First-principles data

GGA-PBEsol run on akimotoite (MgO3Si) in R-3, under uniaxial strain of -1.5% in the [1-100] direction finished: calculated bandgap = 6.12 eV; vs expt.: unstrained MgO3Si (enstatite, Pbca): band gap = 8.8 eV (300 K, normal-incidence specular reflectance)
r2SCAN+U run on AtBaFeO6 in P312 finished: calculated bandgap = 1.00 eV
r2SCAN+rVV10 run on C9H18ClNO2 in P21 finished: calculated bandgap = 5.53 eV
HSE run on AgCuGa2O4 in P-6m2 finished: calculated bandgap = 1.70 eV
HSE run on SiOF2 in Pnna finished: calculated bandgap = 8.41 eV
HSE run on BiCa2O5Zn in Cmc21 finished: calculated bandgap = 0.93 eV
HSE run on AlCoNO in Pmc21 (remark: not the ground state) finished: calculated bandgap = 3.01 eV
HSE06+D3 run on KC2N5H4O6 in P1, free-standing 2D crystal, 2L finished: calculated bandgap = 3.05 eV
r²SCAN run on CrMg2Pt9 in P4/mmm finished: calculated bandgap = 0.00 eV
HSE run on InLa2MnS5 in Cmc21 finished: calculated bandgap = 0.00 eV
LDA run on Al2B2InN5 in Imm2 finished: calculated bandgap = 2.14 eV
rev-vdW-DF2 run on H4CoO2F2 in C2/m finished: calculated bandgap = 0.36 eV
HSE run on ordered Cs0.5Rb0.5In0.5Ga0.5O2 in I-4 finished: calculated bandgap = 3.91 eV
evGW0@r2SCAN run on SrTi3O7 in P21/m, +2% uniaxial strain along [100] finished: calculated bandgap = 4.86 eV
HSE run on GaHfNiPd in F-43m finished: calculated bandgap = 0.00 eV
HSE run on ordered W0.5Mo0.5S1.5Se0.5 in R3m finished: calculated bandgap = 1.43 eV